Calculated properties

When free holes in calcium zinc phosphide (CaZn2P2) in P-3m1 is calculated with r²SCAN + spin-orbit coupling (remark: The undoped crystal's own electrons and holes change the coefficient by 10 μV/K or more up to 10¹⁸ per cm³ at 900 K, and the second set's often at heavier doping and lower temperature too. Those values hang on the gap, and on giving electrons and holes the same relaxation time. r2SCAN usually makes a gap too narrow. HSE06 gives these bands a gap of 1.51 eV), the Seebeck coefficient at 300 K and a carrier concentration of 1e+18 cm⁻³ is 445 uV/K, the Seebeck coefficient at 300 K and a carrier concentration of 1e+19 cm⁻³ is 256 uV/K, the Seebeck coefficient at 300 K and a carrier concentration of 1e+20 cm⁻³ is 108 uV/K and the Seebeck coefficient at 300 K and a carrier concentration of 1e+21 cm⁻³ is 32 uV/K.